| formula | symmetry | case | experimental value | theory | remark | result |
|---|---|---|---|---|---|---|
| HgTl2Cl2 | I4/mmm | - | - | LDA | - | mean electronic relative permittivity 4.411; long-wavelength refractive index (mean over directions) 2.100 |
| RbH2SI | Pmma, #51 | - | - | r²SCAN+D3(BJ)-ATM | - | mean electronic relative permittivity 2.563; long-wavelength refractive index (mean over directions) 1.601 |
| rutile titanium dioxide | - | - | electronic permittivity 7.33 (rutile, low temperature), refractive index 2.58 (rutile, single crystal, at 633 nm), size of the birefringence 0.287 (rutile, visible) | r²SCAN+D3(BJ)-ATM | - | mean electronic relative permittivity 6.989; long-wavelength refractive index (mean over directions) 2.644; birefringence (extraordinary less ordinary index) 0.224 |
| InGaY2N4 | R3m, #160 | - | - | r²SCAN | doubtful | mean electronic relative permittivity 6.849; long-wavelength refractive index (mean over directions) 2.617 |
| Sn3Si2GeN8 | Cm, #8 | at 5 GPa | - | GGA-PBEsol | doubtful | mean electronic relative permittivity 6.857; long-wavelength refractive index (mean over directions) 2.619 |
| RbKHgSe | I-4m2, #119 | - | - | r²SCAN | - | mean electronic relative permittivity 5.530; long-wavelength refractive index (mean over directions) 2.352; birefringence (extraordinary less ordinary index) 0.000 |
| InAl2P3 | Cc, #9 | - | - | r²SCAN | - | mean electronic relative permittivity 8.012; long-wavelength refractive index (mean over directions) 2.831 |
| LaInSe3 | P21/m, #11 | in the YInSe3 lattice | - | r²SCAN | - | mean electronic relative permittivity 6.155; long-wavelength refractive index (mean over directions) 2.481 |
| Pb3MgSeTe3 | Amm2, #38 | - | - | HLE16 | - | mean electronic relative permittivity 11.86; long-wavelength refractive index (mean over directions) 3.444 |
| BAl3P3Sb | Amm2, #38 | - | - | GGA-PBEsol | doubtful | mean electronic relative permittivity 10.12; long-wavelength refractive index (mean over directions) 3.181 |
| Mg2SiSe4 | I-42m, #121 | - | - | HLE16 | - | mean electronic relative permittivity 3.944; long-wavelength refractive index (mean over directions) 1.986; birefringence (extraordinary less ordinary index) 0.006 |
| Rb2NbSeBr4Cl | I4mm | - | - | GGA-PBEsol | doubtful | mean electronic relative permittivity 4.475; long-wavelength refractive index (mean over directions) 2.115 |
| Cd4HgZnS6 | P3m1 | - | - | GGA-PBEsol | doubtful | mean electronic relative permittivity 7.015; long-wavelength refractive index (mean over directions) 2.649 |
| HfZr2SiO8 | P-42m, #111 | - | - | r²SCAN+D3(BJ)-ATM | - | mean electronic relative permittivity 4.584; long-wavelength refractive index (mean over directions) 2.141; birefringence (extraordinary less ordinary index) -0.008 |
| Pb2Zn2S3Te | P3m1, #156 | - | - | GGA-PBEsol | doubtful | mean electronic relative permittivity 8.864; long-wavelength refractive index (mean over directions) 2.977 |
| BaSr3Mg2As4 | Cm, #8 | under uniaxial strain of +1.5% in the [001] direction | - | GGA-PBEsol | doubtful | mean electronic relative permittivity 9.128; long-wavelength refractive index (mean over directions) 3.021 |
| CsLi2LaI6 | R3, #146 | - | - | r²SCAN | - | mean electronic relative permittivity 3.587; long-wavelength refractive index (mean over directions) 1.894; birefringence (extraordinary less ordinary index) -0.021 |
| Mg2PbSiP4 | I-4, #82 | - | - | GGA-PBEsol | doubtful | mean electronic relative permittivity 11.03; long-wavelength refractive index (mean over directions) 3.321 |
| SrPb2Te3 | P-3m1 | - | - | GGA-PBEsol | doubtful | mean electronic relative permittivity 13.84; long-wavelength refractive index (mean over directions) 3.720 |
| AlB2PAs2 | Imm2, #44 | - | - | GGA-PBEsol | doubtful | mean electronic relative permittivity 10.65; long-wavelength refractive index (mean over directions) 3.264 |
| PdIn2F6 | Fm-3m, #225 | - | - | r²SCAN | doubtful | mean electronic relative permittivity 3.381; long-wavelength refractive index (mean over directions) 1.839 |
| Mg4SiGeO8 | F-43m | - | - | LDA | - | mean electronic relative permittivity 3.171; long-wavelength refractive index (mean over directions) 1.781; birefringence (extraordinary less ordinary index) 0.000 |
| Ba3GeS5 | P-43m, #215 | - | - | r²SCAN | - | mean electronic relative permittivity 4.364; long-wavelength refractive index (mean over directions) 2.089; birefringence (extraordinary less ordinary index) 0.000 |
| CsMg4As3 | P4/mmm, #123 | - | - | PBEsol+D3(BJ) | doubtful | mean electronic relative permittivity 7.919; long-wavelength refractive index (mean over directions) 2.814 |
| Rb2AuCuSe2 | C2/m, #12 | - | - | r²SCAN+D3(BJ) | - | mean electronic relative permittivity 4.435; long-wavelength refractive index (mean over directions) 2.106 |
| Be3CdSe2Te2 | Fmm2, #42 | - | - | PBEsol+D3(BJ) | - | mean electronic relative permittivity 7.361; long-wavelength refractive index (mean over directions) 2.713 |
| CsKLi2Sn2S4 | Cm | - | - | r²SCAN+D3(BJ)-ATM | - | mean electronic relative permittivity 4.576; long-wavelength refractive index (mean over directions) 2.139 |
| KHgSe | C2/m, #12 | - | - | GGA-PBEsol | doubtful | mean electronic relative permittivity 7.659; long-wavelength refractive index (mean over directions) 2.767 |
| SnPbAuI7 | P1, #1 | - | - | r²SCAN | doubtful | mean electronic relative permittivity 7.147; long-wavelength refractive index (mean over directions) 2.673 |
| KTaF6 | R-3m | - | - | GGA-PBEsol | - | mean electronic relative permittivity 2.122; long-wavelength refractive index (mean over directions) 1.457; birefringence (extraordinary less ordinary index) 0.014 |
| MgIn2S4 (magnesium indium sulfide) | I-42m, #121 | in the MgIn2Se4 lattice | - | r²SCAN+D3(BJ) | - | mean electronic relative permittivity 4.630; long-wavelength refractive index (mean over directions) 2.152 |
| BaSrSbF | P4/nmm, #129 | in the BaSrBiF lattice | - | EV93 | doubtful | mean electronic relative permittivity 6.401; long-wavelength refractive index (mean over directions) 2.530 |